According to DFT-r2SCAN, the (10-14) Zr2CN surface (R-3m) has a ΔE_F* (r2SCAN) of -1.75 eV.

At the DFT-r2SCAN level, the (0001) Ti8PdAs4Te8 surface (R3m) shows a ΔE_F* (r2SCAN) of 0.75 eV.